DFT results

We ran DFT (PBEsol) on Sc5Al2N7 in R-3m ((0001)-plane biaxial strain: +1.5%, cell clamped out of plane) and found that its strain-induced change in total energy is 8.001 meV/atom and its average in-plane stress (tensile positive) is 8.008 GPa.
We ran SevenNet-l3i5 (machine-learned potential) on La2NiO4 in I4/mmm (uniaxial [001] strain of +4.5%) (remark: not the ground state) and found that its strain-induced change in total energy is 14.75 meV/atom and its σ_uniaxial (tensile > 0) is 7.473 GPa.
We ran PET-OMat-S+D3(BJ) (machine-learned potential) on ordered In0.6Al0.4P0.4As0.6 in R3m ((0001)-plane biaxial strain: -1%) and found that its strain-induced change in total energy is 2.174 meV/atom and its average in-plane stress (tensile positive) is -1.393 GPa.
We ran MACE-MPA-0 (machine-learned potential) on LuZnPO in R-3m (uniaxial [1-100] strain of -0.8%) and found that its strain-induced change in total energy is 0.483 meV/atom and its σ_uniaxial (tensile > 0) is -1.213 GPa.